crystal & space group & method & net moment [μB/formula unit] \\
\hline
Cl10 Ni1 Y6 & No. 2 & r2SCAN+rVV10 & 0.00 \\